DFT results

Within r²SCAN, Sr2HfNbO6 in Fm-3m is found to have a net moment of 0.03 μB per atom. Within r2SCAN+rVV10, K2PtBr6 in No. 12 is found to have a mean Bader charge (K) of 0.87 e, a mean Bader charge (Pt) of 0.66 e and a mean Bader charge (Br) of -0.40 e. Pt2Sn5 in No. 166 was studied in r2SCAN+rVV10, where its density of states within about 0.2 eV of the Fermi level equals 0.351 states/eV per atom. Within r2SCAN+rVV10, non-crystalline Hf0.4Y0.23Al0.21Zr0.16O1.599N0.12 (remark: a learned potential made the glass; this method failed its lab check; its conductivities tend to be low) is found to have a Allen-Feldman thermal conductivity (600 K) of 1.03 W/(m K). Within r²SCAN, Zr2Mo3Si4 in No. 62 is found to have a states at the Fermi level of 0.51 per eV per atom. Cu2SiSe3 in Imm2 was studied in PET-MAD-S 1.6 (machine-learned potential), where its lowest optical phonon at the zone centre (negative if imaginary) equals 59.62 cm⁻¹. Fm-3m KBr(100) on I4/mmm CaO2(001) was studied in r2SCAN+rVV10 with HSE06 band edges, where its valence offset (film less substrate) equals -0.312 eV and its conduction offset (film less substrate) equals 0.0942 eV. Within HSE, Cs2SmYS4 in No. 10 (remark: 4f levels left out) is found to have a calculated band gap of 3.01 eV. Within r²SCAN, La2Rh3IrAs4 in No. 115 is found to have a nearest neighbours (Rh–As) of 2.45 Å, a nearest neighbours (Ir–As) of 2.55 Å and a nearest neighbours (La–As) of 3.25 Å. Within r²SCAN, CoInCr4Se8 in F-43m (at 600 K) is found to have a frequency below which heat is carried (50%) of 41 cm-1 and a frequency below which heat is carried (90%) of 127 cm-1. Within r²SCAN, Cu3Zn2 in No. 12 is found to have an elastic constant (C44) of 81.6 GPa, an elastic constant (C55) of 40.7 GPa, an elastic constant (C66) of 89.7 GPa, an elastic constant (C15) of 35.2 GPa, an elastic constant (C25) of -8.8 GPa and an elastic constant (C35) of -25.4 GPa. Within r²SCAN, CaRu2GeAs in No. 107 is found to have a resistivity times mean free path along worst axis of 18.7 ×10⁻¹⁶ Ω m². Li7Nb12O24 in No. 2 was studied in r²SCAN, where its magnetisation equals 0.057 T and its spin polarisation at Fermi level equals -27 %. Within r²SCAN, LaNiRhSnP in No. 129 is found to have a permittivity at 633 nm (ε1) of 0.22 and a permittivity at 633 nm (ε2) of 13. Sr3Ni2O5 in No. 71 (at T = 300 K) was studied in r2SCAN+U, where its cubic forces at classical thermal displacements percent of harmonic equals 17, its four phonon percent of heat carrying phonons scattering equals 8 and its tunnelling percent of conductivity equals 5. Cs3U2O6(PO4) in No. 15 was studied in r²SCAN, where its electron mass (along a) equals 21 m_e. The (1 1 0) surface of BaSr2CrF8 in No. 2 (10.6 Å thick layer) was studied in MACE-MPA-0 (machine-learned potential), where its surface energy equals 0.30 J/m². MgSnS3 in No. 148 was studied in rVV10 (remark: without LO-TO splitting), where its top optical phonon equals 333 cm⁻¹. Within r2SCAN+U, Ca3V5O12 in No. 15 is found to have an energy above hull of 0.0 meV/atom and a density of 3.93 g/cm³. Interstitial Y in YBi(PO4)2 in I-4m2 was studied in HSE, where its transition level above valence band (+3/+2) equals 2.98 eV, its transition level below conduction band (+3/+2) equals 3.26 eV, its transition level above valence band (+2/+1) equals 3.40 eV and its transition level below conduction band (+2/+1) equals 2.84 eV. Fe2CoAl4 in No. 139 (double counting: fixed, bands: r2scan, kelvin: 600) was studied in r2SCAN+DMFT at 600 K with a fixed double counting, where its magnetic ions' share of the states at the poorer edge of the gap by DMFT, taken as 0 if there is no gap or a wide band sets it equals 0.00 % and its mean lasting moment of the Fe atoms by DMFT equals 0.15 μB. Ge2TaNb3Te8 in No. 1 was studied in the study of doping limits (r2SCAN+rVV10, against HSE06's band edges), where its p-type doping limit above the valence-band top equals -1.18 eV and its n-type doping limit below the conduction-band bottom equals -0.68 eV. W2IrPt in Pmmm was studied in r2SCAN+rVV10, where its volume equals 14.9 Å³ per atom. NH4CuF3 in No. 33 was studied in r²SCAN, where its bulk modulus equals 53 GPa. Within r2SCAN+SOC, PtZn3 in No. 139 is found to have an energy of formation of -0.42 eV per atom. A neutral missing In atom (v_In) (10-fold site) in Ba4SrIn6 in No. 187 (33-atom simulation cell) was studied in HSE, where its density of states within about 0.4 eV of the Fermi level equals 0.564 states/eV per atom. Sc3Mg4Ag in No. 123 was studied in r²SCAN, where its shear modulus equals 29.2 GPa, its Young's modulus equals 74.4 GPa, its Poisson ratio equals 0.27, its density equals 3.22 g/cm³, its hydrostatic bulk modulus equals 54.1 GPa and its universal anisotropy index equals 3.5. Experimentally, unstrained Zr2InN (MAX phase, P63/mmc) has a = 3.27, c = 14.83 Å. Experimentally, unstrained Zr2InN (hexagonal, P63/mmc) has a density of 7.53 g/cm³ (X-ray density). Zr2InN in P63/mmc (-1% uniaxial strain along [0001]) was studied in r²SCAN, where its lattice constant a equals 3.303 Å, its lattice constant c equals 14.74 Å, its density equals 7.419 g/cm³, its mean distance to the nearest neighbour equals 2.481 Å, its shortest distance from Zr to its first shell of neighbours equals 2.273 Å and its longest distance from Zr to its first shell of neighbours equals 2.273 Å. Within GGA-PBEsol, Zr6Al2GaC3 in No. 12 (-3% (001) biaxial strain, out-of-plane dimension fixed) (remark: without LO-TO splitting) is found to have a top optical phonon of 636 cm⁻¹. Within r2SCAN with HSE06 band edges, the a-ZrO2/crystalline IrRh interface, with 4.5 O/nm² at the interface (remark: a learned potential made the glass; doubtful) is found to have a hole barrier of 2.517 eV. Within PET-OMAD-S (machine-learned potential), RuCuGa2 in No. 123 is found to have a lowest optical phonon at the zone centre (negative if imaginary) of 52.66 cm⁻¹. Pb3CdS4 in Amm2 was studied in DFT-LDA, where its hole mass (harmonic mean over directions) equals 0.241 m_e.